Simulation summary

PbSnTe3Tl2 in Cm
functional: PET-MAD-S 1.6 (machine-learned potential)
conventional cell volume (14 atoms): 512.2 Å³
volume per atom: 36.58 Å³